Calculated properties

crystal; method; W_sep [J/m²]; shortest nearest-neighbor distance across the interface [angstrom]; dipole-induced potential shift at the interface [eV]
SrF₂ (110)/AgAlSe₂ (101); r2SCAN+rVV10; 0.604; 1.73; -1.57
AlGaN₂ (100) [wurtzite (11-20)]/Sm₂O₂S (011̄1); r2SCAN+rVV10; 1.72; 1.80; 0.79